Calculated properties

rhombohedral Mg3Rh3Bi [R-3m, no. 166] was studied in r²SCAN, where its mean atoms-in-molecules (AIM) charge on Mg equals 1.57 e, its mean atoms-in-molecules (AIM) charge on Rh equals -1.55 e and its mean atoms-in-molecules (AIM) charge on Bi equals -0.04 e. Sr3Ni [Pnma] was studied in r²SCAN, where its mean atoms-in-molecules (AIM) charge on Sr equals 0.83 e and its mean atoms-in-molecules (AIM) charge on Ni equals -2.48 e. triclinic La5Y11O24 [P1, no. 1] was studied in r²SCAN, where its mean atoms-in-molecules (AIM) charge on La equals 2.09 e, its mean atoms-in-molecules (AIM) charge on Y equals 2.21 e and its mean atoms-in-molecules (AIM) charge on O equals -1.45 e. orthorhombic CaAlPO [Pmc21, no. 26] was studied in r²SCAN, where its mean atoms-in-molecules (AIM) charge on Ca equals 1.51 e, its mean atoms-in-molecules (AIM) charge on Al equals 2.38 e, its mean atoms-in-molecules (AIM) charge on P equals -2.17 e and its mean atoms-in-molecules (AIM) charge on O equals -1.72 e. Within r²SCAN, hexagonal Y3Mg3PtCuAu [P-6, no. 174] is found to have a mean atoms-in-molecules (AIM) charge on Y of 1.61 e, a mean atoms-in-molecules (AIM) charge on Mg of 1.32 e, a mean atoms-in-molecules (AIM) charge on Pt of -3.10 e, a mean atoms-in-molecules (AIM) charge on Cu of -3.05 e and a mean atoms-in-molecules (AIM) charge on Au of -2.64 e. BaPtIn2 [Cmcm] was studied in r²SCAN, where its mean atoms-in-molecules (AIM) charge on Ba equals 1.24 e, its mean atoms-in-molecules (AIM) charge on Pt equals -1.41 e and its mean atoms-in-molecules (AIM) charge on In equals 0.08 e. hexagonal Sc3PtIn3Ge2 [P-62m, no. 189] was studied in r²SCAN, where its mean atoms-in-molecules (AIM) charge on Sc equals 1.50 e, its mean atoms-in-molecules (AIM) charge on Pt equals -1.77 e, its mean atoms-in-molecules (AIM) charge on In equals 0.10 e and its mean atoms-in-molecules (AIM) charge on Ge equals -1.52 e. orthorhombic Y2RhPdGa4 [Amm2, no. 38] was studied in r²SCAN, where its mean atoms-in-molecules (AIM) charge on Y equals 1.69 e, its mean atoms-in-molecules (AIM) charge on Rh equals -1.28 e, its mean atoms-in-molecules (AIM) charge on Pd equals -1.19 e and its mean atoms-in-molecules (AIM) charge on Ga equals -0.23 e. hexagonal Ba5Os3O15Cl [P63cm, no. 185] was studied in r²SCAN, where its mean atoms-in-molecules (AIM) charge on Ba equals 1.66 e, its mean atoms-in-molecules (AIM) charge on Os equals 2.63 e, its mean atoms-in-molecules (AIM) charge on Cl equals -0.83 e and its mean atoms-in-molecules (AIM) charge on O equals -1.03 e. Within r²SCAN, tetragonal NbP2S8 [P-4n2, no. 118] is found to have a mean atoms-in-molecules (AIM) charge on Nb of 1.74 e, a mean atoms-in-molecules (AIM) charge on P of 1.61 e and a mean atoms-in-molecules (AIM) charge on S of -0.62 e. Within r²SCAN, monoclinic Sr3Pd2Al4 [C2/m, no. 12] is found to have a mean atoms-in-molecules (AIM) charge on Sr of 1.33 e, a mean atoms-in-molecules (AIM) charge on Pd of -2.49 e and a mean atoms-in-molecules (AIM) charge on Al of 0.25 e. Within r²SCAN, Hf4As3P [P-3m1] is found to have a mean atoms-in-molecules (AIM) charge on Hf of 1.71 e, a mean atoms-in-molecules (AIM) charge on As of -1.63 e and a mean atoms-in-molecules (AIM) charge on P of -1.95 e. orthorhombic MgNi6Zn6 [Immm, no. 71] was studied in r²SCAN, where its mean atoms-in-molecules (AIM) charge on Mg equals 1.63 e, its mean atoms-in-molecules (AIM) charge on Ni equals -0.37 e and its mean atoms-in-molecules (AIM) charge on Zn equals 0.10 e. monoclinic C11H12O5 [Cc, no. 9] was studied in r2SCAN+rVV10, where its mean atoms-in-molecules (AIM) charge on C equals 0.45 e, its mean atoms-in-molecules (AIM) charge on H equals 0.08 e and its mean atoms-in-molecules (AIM) charge on O equals -1.17 e. Within r2SCAN+U+rVV10, monoclinic CsCuPuCl6 [C2, no. 5] is found to have a mean atoms-in-molecules (AIM) charge on Cs of 0.89 e, a mean atoms-in-molecules (AIM) charge on Cu of 0.66 e, a mean atoms-in-molecules (AIM) charge on Pu of 2.23 e and a mean atoms-in-molecules (AIM) charge on Cl of -0.63 e. Y6Ge2Te3Se [C2/m] was studied in r2SCAN+rVV10, where its mean atoms-in-molecules (AIM) charge on Y equals 1.71 e, its mean atoms-in-molecules (AIM) charge on Ge equals -2.18 e, its mean atoms-in-molecules (AIM) charge on Te equals -1.44 e and its mean atoms-in-molecules (AIM) charge on Se equals -1.59 e. tetragonal Sc5ZrIn4 [P4/mmm, no. 123] was studied in r²SCAN, where its mean atoms-in-molecules (AIM) charge on Sc equals 1.22 e, its mean atoms-in-molecules (AIM) charge on Zr equals -1.06 e and its mean atoms-in-molecules (AIM) charge on In equals -1.26 e. La(SeO3)Cl [Pnma] was studied in r²SCAN, where its mean atoms-in-molecules (AIM) charge on La equals 2.26 e, its mean atoms-in-molecules (AIM) charge on Se equals 2.11 e, its mean atoms-in-molecules (AIM) charge on Cl equals -0.76 e and its mean atoms-in-molecules (AIM) charge on O equals -1.20 e. Within r2SCAN+U, monoclinic CeCoCr2O8 [Cm, no. 8] is found to have a mean atoms-in-molecules (AIM) charge on Ce of 2.26 e, a mean atoms-in-molecules (AIM) charge on Co of 1.51 e, a mean atoms-in-molecules (AIM) charge on Cr of 2.15 e and a mean atoms-in-molecules (AIM) charge on O of -1.01 e. tetragonal Pt6InGe [P4/mmm, no. 123] was studied in r²SCAN, where its mean atoms-in-molecules (AIM) charge on Pt equals -0.33 e, its mean atoms-in-molecules (AIM) charge on In equals 1.13 e and its mean atoms-in-molecules (AIM) charge on Ge equals 0.83 e. Within r²SCAN, tetragonal Ni12AlSb3 [P4/mmm, no. 123] is found to have a mean atoms-in-molecules (AIM) charge on Ni of -0.25 e, a mean atoms-in-molecules (AIM) charge on Al of 1.95 e and a mean atoms-in-molecules (AIM) charge on Sb of 0.34 e. Within r2SCAN+rVV10, orthorhombic Sr5Ge2Sb2 [Cmce, no. 64] is found to have a mean atoms-in-molecules (AIM) charge on Sr of 1.36 e, a mean atoms-in-molecules (AIM) charge on Ge of -1.41 e and a mean atoms-in-molecules (AIM) charge on Sb of -2.00 e. CaV(CO3)2 [R-3] was studied in r2SCAN+U, where its mean atoms-in-molecules (AIM) charge on Ca equals 1.67 e, its mean atoms-in-molecules (AIM) charge on V equals 1.60 e, its mean atoms-in-molecules (AIM) charge on C equals 2.37 e and its mean atoms-in-molecules (AIM) charge on O equals -1.34 e. monoclinic La6GeBi2Te3 [C2/m, no. 12] was studied in r2SCAN+rVV10, where its mean atoms-in-molecules (AIM) charge on La equals 1.55 e, its mean atoms-in-molecules (AIM) charge on Ge equals -1.95 e, its mean atoms-in-molecules (AIM) charge on Bi equals -1.60 e and its mean atoms-in-molecules (AIM) charge on Te equals -1.38 e.